r²SCAN with spin-orbit coupling, self-consistent gives orthorhombic Ir1 Si1 V1 (Pnma, no. 62) a K (self-consistent r2SCAN+SOC) of 0.77 MJ/m³ and a self-consistent r2SCAN magnetic anisotropy energy per magnetic atom of 0.201 meV.

r²SCAN with spin-orbit coupling, self-consistent gives VCoAsTe (P3m1) a K (self-consistent r2SCAN+SOC) of 1.73 MJ/m³ and a self-consistent r2SCAN magnetic anisotropy energy per magnetic atom of 0.384 meV.

r²SCAN with spin-orbit coupling, self-consistent gives tetragonal Ba1 Ge1 Mn1 (P4/nmm, no. 129) a K (self-consistent r2SCAN+SOC) of 0.13 MJ/m³ and a self-consistent r2SCAN magnetic anisotropy energy per magnetic atom of 0.066 meV.

r²SCAN with spin-orbit coupling, self-consistent gives tetragonal Co4 Ir1 Rh1 Ta2 (P4/mmm, no. 123) a K (self-consistent r2SCAN+SOC) of 4.54 MJ/m³ and a self-consistent r2SCAN magnetic anisotropy energy per magnetic atom of 0.735 meV.

r²SCAN with spin-orbit coupling, self-consistent gives orthorhombic Co3 Ir2 Mn1 Ta2 (Fmmm, no. 69) a K (self-consistent r2SCAN+SOC) of 2.65 MJ/m³ and a self-consistent r2SCAN magnetic anisotropy energy per magnetic atom of 0.445 meV.

r²SCAN with spin-orbit coupling, self-consistent gives trigonal Cl6 Re1 V1 (P312, no. 149) a K (self-consistent r2SCAN+SOC) of -4.32 MJ/m³ and a self-consistent r2SCAN magnetic anisotropy energy per magnetic atom of -2.676 meV.